DFT results

hexagonal Li2S [P6_3/mmc]
functional: diffusion Monte Carlo on cohesion (with LDA's fixed nodes, against r2SCAN)
correction by diffusion Monte Carlo to the cohesive energy: 0.05 eV per atom